DFT results

| compound | space group | functional | remark | result |
|---|---|---|---|---|
| WC-type molybdenum mononitride | - | PBEsol | - | unit cell volume (2 atoms) 19.83 Å³; volume per atom 9.915 Å³ |
| Ca2Ti2SnSiO10 | C2 | PET-OMAD-S (machine-learned potential) | - | unit cell volume 393.8 Å³; number of formula units Z 2 |
| WTe2 | Pmn21 | r²SCAN+rVV10 | - | unit cell volume 316.0 Å³; number of atoms in the cell 12; volume per atom 26.33 Å³ |
| orthorhombic PbTi2SnO6 | Amm2, no. 38 | SevenNet-l3i5 (machine-learned potential) | - | unit cell volume 286.5 Å³; number of atoms in the cell 20 |
| monoclinic Mn2GeO5 | C2/c, no. 15 | r²SCAN+U | - | unit cell volume (Z = 4) 379.2 Å³; volume per atom 11.85 Å³ |
| trigonal In2AlNAs2 | P3m1, no. 156 | r²SCAN | - | unit cell volume 132.0 Å³; number of formula units Z 1 |
| cubic KLaTi2O6 | Fm-3m, no. 225 | PBE | - | unit cell volume 486.1 Å³; number of formula units Z 4 |
| Cu3Au2 | I4/mmm | r²SCAN | - | unit cell volume 139.3 Å³; number of formula units Z 2 |
| triclinic silver hexathiohypodiphosphate | P-1, no. 2 | r²SCAN+D4 | - | unit cell volume (12 atoms) 259.8 Å³ |
| InAlSb2 | P3m1 | revTPSS | - | unit cell volume 128.5 Å³; number of atoms in the cell 4 |
| monoclinic Ca2Ir2RuAu | C2/m, no. 12 | r²SCAN | - | unit cell volume (12 atoms) 220.4 Å³; volume per atom 18.36 Å³ |
| fluorite zirconia | - | SevenNet-0 (machine-learned potential) | - | unit cell volume (12 atoms) 136.5 Å³ |
| cubic dysprosium arsenide | Fm-3m, no. 225 | revTPSS | - | unit cell volume 191.5 Å³; number of atoms in the cell 8 |
| tetragonal TaTi3C2N2 | I4/mmm, no. 139 | PBEsol | - | unit cell volume (16 atoms) 158.3 Å³; volume per atom 9.896 Å³ |
| SrGeP2O8 | C2/m | r²SCAN | - | unit cell volume (Z = 2) 292.9 Å³ |
| Li2GaBSe4 | I-4 | r²SCAN | - | unit cell volume (Z = 2) 329.8 Å³ |
| Ta3Ag | Pm-3n | PBEsol | - | unit cell volume (8 atoms) 139.3 Å³ |
| monoclinic MnO(PO4) | C2/c, no. 15 | r²SCAN+U | - | unit cell volume 307.7 Å³; number of formula units Z 4; volume per atom 10.99 Å³ |
| tetragonal NaLi2MoO4 | I-42m, no. 121 | PBEsol | - | unit cell volume (16 atoms) 185.0 Å³ |
| orthorhombic PdAuSn8 | C222, no. 21 | PET-MAD-S 1.6 (machine-learned potential) | - | unit cell volume 497.7 Å³; number of formula units Z 2 |
| Pb3(B3O7)(NO3) | Pnma | PBEsol | - | unit cell volume 925.5 Å³; number of atoms in the cell 68 |
| monoclinic Nb4NiRu | P2/m, no. 10 | SevenNet-0 (machine-learned potential) | doubtful: it relaxed to a cell whose proportions differ from the given one's by over 8% | unit cell volume 99.18 Å³; number of atoms in the cell 6 |
| BaB4O7 | R32 | r²SCAN | - | unit cell volume (hexagonal axes) 417.6 Å³; number of atoms in the cell 36; volume per atom 11.60 Å³ |
| rhombohedral AlNi | R-3m, no. 166 | r²SCAN+rVV10 | - | unit cell volume (hexagonal axes, Z = 3) 72.72 Å³ |